Computed values

monoclinic InNbO4 (space group Cc, no. 9)
functional: PBEsol
unit-cell volume: 583.7 Å³
number of atoms in the cell: 48

rhombohedral Ca3GeN3 (space group R-3, no. 148)
functional: r2SCAN
cell volume (hexagonal axes): 677.5 Å³
number of atoms in the cell: 42

Sr2W2N5 (space group C2/m)
functional: r2SCAN
cell volume V (18 atoms): 280.1 Å³

TiNbAu (space group P4/nmm)
functional: r2SCAN
cell volume (Z = 2): 103.4 Å³

Eu4ClF7 (space group P-43m)
functional: PBEsol
unit cell volume: 206.3 Å³
number of formula units Z: 1

tetragonal Ti5Fe4Rh (space group P4/mmm, no. 123)
functional: r2SCAN
remark: doubtful
unit cell volume: 135.8 Å³
number of atoms in the cell: 10

YGaAl2 (space group P4/mmm)
functional: LDA
unit cell volume: 72.65 Å³
number of atoms in the cell: 4
volume per atom: 18.16 Å³

rhombohedral Ti3Co2PtGe3 (space group R32, no. 155)
functional: HSEsol
unit cell volume (hexagonal axes, Z = 3): 375.8 Å³

Mg3ZnBr8 (space group R-3m)
functional: r2SCAN+rVV10
unit cell volume (hexagonal axes, 36 atoms): 942.1 Å³

cubic RbOs2C6 (space group Fd-3m, no. 227)
functional: MACE-MPA-0 (machine-learned potential)
cell volume V (Z = 8): 1273 Å³

rhombohedral Mg2Cd3Se3Te2 (space group R3m, no. 160)
functional: PET-OMat-S (machine-learned potential)
unit cell volume (hexagonal axes, 30 atoms): 940.1 Å³

FeB-type TiSi (space group Pnma)
functional: LDA
unit cell volume: 113.4 Å³
number of atoms in the cell: 8
volume per atom: 14.18 Å³

LiPd2Si (space group Fm-3m)
functional: SCAN
conventional cell volume: 201.4 Å³
number of atoms in the cell: 16

tetragonal Ti5GaTe2 (space group I4/mcm, no. 140)
functional: r2SCAN
volume of the conventional unit cell (32 atoms): 560.3 Å³

hexagonal Be7Se4S3 (space group P6_3, no. 173)
functional: HSEsol
volume of the conventional unit cell: 436.0 Å³
number of atoms in the cell: 28

zinc-blende ZnO
functional: r2SCAN
unit cell volume: 94.94 Å³
number of formula units Z: 4

Cs2NaTiF6 (space group Fm-3m)
functional: PBEsol
unit cell volume: 664.3 Å³
number of atoms in the cell: 40
volume per atom: 16.61 Å³

rock-salt YbS
functional: r2SCAN
conventional cell volume (Z = 4): 171.7 Å³

TaNb2C3 (space group P4/nmm)
functional: PET-OMAD-S (machine-learned potential)
cell volume: 132.0 Å³
number of formula units Z: 2

tetragonal K2AlF5 (space group P4/mmm, no. 123)
functional: r2SCAN
conventional cell volume (Z = 1): 128.5 Å³

tetragonal Ta3Nb4Rh (space group P4/mmm, no. 123)
functional: r2SCAN
volume of the unit cell (Z = 1): 139.6 Å³

Rh8Cu (space group I4/mmm)
functional: PBEsol
unit cell volume (18 atoms): 240.3 Å³

trigonal CsInRuH6 (space group P312, no. 149)
functional: MACE-MPA-0 (machine-learned potential)
unit cell volume (Z = 1): 128.9 Å³

rhombohedral Pb2O3 (space group R-3, no. 148)
functional: LDA
remark: doubtful: it relaxed to a cell whose proportions differ from the given one's by over 8%
conventional cell volume (hexagonal axes, Z = 6): 481.5 Å³

YB2 (space group Cmcm)
functional: HSE12+SOC
volume of the unit cell: 167.0 Å³
number of formula units Z: 4

monoclinic Ni15O14 (space group C2/m, no. 12)
functional: r2SCAN
cell volume: 531.3 Å³
number of formula units Z: 2

cubic NbCo4In (space group F-43m, no. 216)
functional: r2SCAN
unit-cell volume: 319.2 Å³
number of atoms in the cell: 24

cubic PtO2 (space group Pa-3, no. 205)
functional: B3LYP
cell volume V (Z = 4): 121.4 Å³
volume per atom: 10.12 Å³

tetragonal Cd2ZnSe3 (space group I-4m2, no. 119)
functional: r2SCAN
volume of the conventional unit cell (12 atoms): 320.7 Å³

trigonal RbMoTeO6 (space group P312, no. 149)
functional: OFR2
unit cell volume: 149.9 Å³
number of atoms in the cell: 9
volume per atom: 16.66 Å³

trigonal NiCuSb2 (space group P-3m1, no. 164)
functional: HSEsol
cell volume V: 70.68 Å³
number of formula units Z: 1

YCu (space group Pm-3m)
functional: r2SCAN
unit-cell volume: 41.58 Å³
number of formula units Z: 1